{"formula": "Y2Ni17", "sg": "R-3m", "expt.": "Y2Ni17 (P63/mmc): density 8.126 g/cm³ (from lattice constants)", "xc": "r2SCAN meta-GGA", "volumetric mass density [g cm⁻³]": 8.38, "decomposition energy (negative if stable) [meV/atom]": 16, "cohesive energy of the solid [eV per atom]": 4.77, "total DOS at the Fermi energy [per eV per atom]": 1.04}
{"formula": "Lu2Ti2O5Se2", "sg": "Cmmm", "xc": "r2SCAN meta-GGA", "volumetric mass density [g cm⁻³]": 6.01, "decomposition energy (negative if stable) [meV/atom]": 16, "cohesive energy of the solid [eV per atom]": 6.41}
{"formula": "Y3PbC", "sg": "Pm-3m", "xc": "DFT (PBEsol)", "volumetric mass density [g cm⁻³]": 7.048, "average nearest-neighbor distance ⟨dNN⟩ [Å]": 2.629, "a [Å]": 4.856, "mean Y-site bond distance (CN = 2) [Å]": 2.428}
{"formula": "InAl4As5", "sg": "Cc", "xc": "r²SCAN+rVV10", "volumetric mass density [g cm⁻³]": 4.19, "decomposition energy (negative if stable) [meV/atom]": 9, "cohesive energy of the solid [eV per atom]": 3.84}
{"formula": "Cs2NiVCl6", "sg": "Fm-3m", "xc": "r²SCAN+rVV10", "volumetric mass density [g cm⁻³]": 4.00, "decomposition energy (negative if stable) [meV/atom]": 81, "cohesive energy of the solid [eV per atom]": 3.74}
{"formula": "SrLaNi4P4", "sg": "P4/nmm", "xc": "r2SCAN meta-GGA", "volumetric mass density [g cm⁻³]": 5.91, "decomposition energy (negative if stable) [meV/atom]": 18, "cohesive energy of the solid [eV per atom]": 4.75, "total DOS at the Fermi energy [per eV per atom]": 0.65}
{"formula": "Cs4Cu2O3", "sg": "Imm2", "xc": "DFT (PBEsol)", "volumetric mass density [g cm⁻³]": 4.80}
{"formula": "Na5Li2Mo3O10", "sg": "C2/m", "xc": "r2SCAN meta-GGA", "volumetric mass density [g cm⁻³]": 4.60, "cohesive energy of the solid [eV per atom]": 4.73}
{"formula": "LiCu2TaSe4", "sg": "I-42m", "xc": "vdW-DF-cx", "volumetric mass density [g cm⁻³]": 6.01, "decomposition energy (negative if stable) [meV/atom]": 29}
{"formula": "thorium diselenide", "sg": "Pnma", "expt.": "density 8.5 g/cm³", "xc": "DFT (PBE)", "volumetric mass density [g cm⁻³]": 8.37, "decomposition energy (negative if stable) [meV/atom]": 14, "cohesive energy of the solid [eV per atom]": 5.58}
{"formula": "BaAgPS4", "sg": "I-4", "xc": "r2SCAN meta-GGA", "volumetric mass density [g cm⁻³]": 3.80, "decomposition energy (negative if stable) [meV/atom]": 9, "cohesive energy of the solid [eV per atom]": 3.89}
{"formula": "CsMnBr3", "sg": "P63/mmc", "expt.": "density 4.34 g/cm³ (CsNiCl3 type, X-ray density)", "xc": "r²SCAN+U+rVV10", "volumetric mass density [g cm⁻³]": 4.42, "decomposition energy (negative if stable) [meV/atom]": -33}
{"formula": "BaGa2I4", "sg": "I4/mmm", "xc": "r²SCAN+rVV10", "volumetric mass density [g cm⁻³]": 4.43, "cohesive energy of the solid [eV per atom]": 3.00}
{"formula": "K2TaMo5S6", "sg": "Pm", "xc": "r²SCAN+rVV10", "volumetric mass density [g cm⁻³]": 5.29, "decomposition energy (negative if stable) [meV/atom]": 74, "cohesive energy of the solid [eV per atom]": 5.11, "total DOS at the Fermi energy [per eV per atom]": 0.20}
{"formula": "MnCr2WO8", "sg": "Imm2", "xc": "r²SCAN+U", "volumetric mass density [g cm⁻³]": 6.43, "decomposition energy (negative if stable) [meV/atom]": 22}
{"formula": "Ta4C2N", "sg": "P63/mmc", "xc": "r2SCAN meta-GGA", "volumetric mass density [g cm⁻³]": 14.87, "decomposition energy (negative if stable) [meV/atom]": 65, "cohesive energy of the solid [eV per atom]": 8.24, "total DOS at the Fermi energy [per eV per atom]": 0.30}